SrAu2SnSe4 [#23], point defect Sn_Sr, in the growth limit that most favours this defect by r2SCAN+rVV10 with HSE06 band edges (remark: further charges may be stable) => E_f(q = 0, E_F = E_VBM) 0.58 eV
Ba2HfSe2S2 [I4/mmm], Hf on Ba's site, in the growth that favours it most by r2SCAN+rVV10 with HSE06 band edges (remark: further charges may be stable) => E_f(q = +3, E_F = E_VBM) -1.71 eV, E_f(q = +2, E_F = E_VBM) -1.84 eV, E_f(q = +1, E_F = E_VBM) -0.46 eV, E_f(q = 0, E_F = E_VBM) 0.94 eV
Sr3B2S6 [C2/c], Mn on Sr's site, site 8f at 0.16 0.49 0.59, in the growth that favours it most by r2SCAN with HSE06 band edges => E_f(q = -1, E_F = E_VBM) 3.45 eV, E_f(q = -2, E_F = E_VBM) 6.58 eV, E_f(q = -3, E_F = E_VBM) 10.14 eV
Sr2Zn2O2SeS [#156], point defect N_Se, in the growth limit that most favours this defect by r2SCAN with HSE06 band edges (remark: further charges may be stable) => E_f(q = 0, E_F = E_VBM) 2.62 eV, E_f(q = -1, E_F = E_VBM) 3.59 eV
Dy2ZnS4 [#62], point defect Zn_S, Wyckoff 8d, x = 0.17, y = 0.52, z = 0.25, optimal growth conditions for forming this defect by r2SCAN with HSE06 band edges (remark: further charges may be stable) => E_f(q = -2, E_F = E_VBM) 9.77 eV
LaTa3O9 [#12], point defect La_i, in the growth limit that most favours this defect by r2SCAN with HSE06 band edges (remark: further charges may be stable; Its formation energy is below zero at every Fermi level, so either the crystal takes up this defect in bulk, or a competing phase that would limit it isn't listed) => E_f(q = +3, E_F = E_VBM) -12.16 eV, E_f(q = +2, E_F = E_VBM) -8.38 eV, E_f(q = +1, E_F = E_VBM) -4.59 eV, E_f(q = 0, E_F = E_VBM) -0.80 eV
praseodymium oxytelluride (Pr2O2Te) [#139], point defect Cl_O, in the growth limit that most favours this defect by r2SCAN with HSE06 band edges => E_f(q = +1, E_F = E_VBM) 0.06 eV, E_f(q = 0, E_F = E_VBM) 2.34 eV
BaSi7N10 [#7], point defect N_Si, 2a site at x = 0.42, y = 0.03, z = 0.34, growth conditions giving the lowest defect formation energy by r2SCAN with HSE06 band edges (remark: further charges may be stable) => E_f(q = +1, E_F = E_VBM) 6.87 eV, E_f(q = 0, E_F = E_VBM) 8.44 eV, E_f(q = -1, E_F = E_VBM) 9.77 eV, E_f(q = -2, E_F = E_VBM) 13.08 eV, E_f(q = -3, E_F = E_VBM) 16.85 eV
Ba3Sr4O7 [#71], point defect V_O, 4j site at (0.5, 0, 0.07), most favorable growth conditions for the defect by r2SCAN with HSE06 band edges (remark: further charges may be stable) => E_f(q = +2, E_F = E_VBM) -4.85 eV, E_f(q = +1, E_F = E_VBM) -2.54 eV, E_f(q = 0, E_F = E_VBM) 1.21 eV
YCuOSe [#129], point defect Mg_Y, in the growth limit that most favours this defect by r2SCAN with HSE06 band edges => E_f(q = 0, E_F = E_VBM) 1.47 eV, E_f(q = -1, E_F = E_VBM) 1.51 eV
Cu3Ga3Te4Se2 [#5], point defect V_Ga, Wyckoff 4c, x = 0.21, y = 0.99, z = 0.47, in the chemical potential limit that most favors the defect by r2SCAN+rVV10 with HSE06 band edges (remark: further charges may be stable) => E_f(q = -2, E_F = E_VBM) 2.53 eV, E_f(q = -3, E_F = E_VBM) 3.04 eV
brownmillerite barium indate, point defect Sn_In, 4a site at x = 0, y = 0, z = 0.5, growth conditions giving the lowest defect formation energy by r2SCAN with HSE06 band edges (remark: further charges may be stable) => E_f(q = +1, E_F = E_VBM) -1.38 eV, E_f(q = 0, E_F = E_VBM) 0.79 eV
Ag4P2S7 [C2/c], S vacancy, site 8f at 0.0 0.37 0.6, in the growth that favours it most by r2SCAN with HSE06 band edges (remark: further charges may be stable) => E_f(q = 0, E_F = E_VBM) 1.00 eV
Cd2GeP4 [Pnma], Si on P's site, site 4c at 0.1 0.25 0.42, in the growth that favours it most by r2SCAN with HSE06 band edges => E_f(q = 0, E_F = E_VBM) 1.55 eV, E_f(q = -1, E_F = E_VBM) 1.59 eV
hexagonal zinc telluride [#186], point defect H_i, in the growth limit that most favours this defect by r2SCAN+rVV10 with HSE06 band edges => E_f(q = +1, E_F = E_VBM) 1.38 eV, E_f(q = -1, E_F = E_VBM) 3.15 eV, E_f(q = -2, E_F = E_VBM) 6.43 eV, E_f(q = -3, E_F = E_VBM) 8.58 eV
ScTiSbO6 [P-31c], Mg on Sc's site, in the growth that favours it most by r2SCAN with HSE06 band edges => E_f(q = 0, E_F = E_VBM) 2.00 eV, E_f(q = -1, E_F = E_VBM) 2.90 eV